First-principles data

| formula | symmetry | case | theory | remark | transition level ε(1+/1-) measured from the VBM [eV] | transition level ε(1+/1-) measured down from the CBM [eV] |
|---|---|---|---|---|---|---|
| AgHg2GaS4 | I-42m | F on S's site | r2SCAN with HSE06 band edges | further charges may be stable | 1.18 | 0.01 |
| zinc beryllium selenide (ZnBe₂Se₃) | Cc, monoclinic | F(Se), Wyckoff site 4a, x = 0.14, y = 0.1, z = 0.39 | r2SCAN with HSE06 band edges | - | 1.97 | 1.56 |